Computed values

LiBa2TcN4 [P2_1/m] was studied in r²SCAN shifted to the HSE06 gap, where its refractive index n_b at 589 nm equals 2.57, its refractive index at 589 nm for light polarized at 5° to a equals 2.61 and its refractive index at 589 nm nearly normal to the ab plane equals 2.65.